{"formula": "Heusler SnCuRh2", "sg": "No. 225", "xc": "DFT (r2SCAN)", "Eliashberg coupling constant λ": 0.10, "proportion of the total e-ph coupling strength λ carried by the three lowest-lying branches [%]": 54, "critical temperature for superconductivity [K]": 0.00, "anisotropic superconducting transition temperature [K]": 0.00, "electronic specific heat coefficient γ including electron-phonon enhancement [mJ/(K² mol of formula units)]": 4.2, "total density of states at E_F (spin up + spin down) [per eV per atom]": 0.40}
{"formula": "Al5P4Sb", "sg": "R3m", "xc": "PET-MAD-S 1.6 (machine-learned potential)", "softest optical mode frequency at q = 0 (negative if unstable) [cm-1]": 51.85}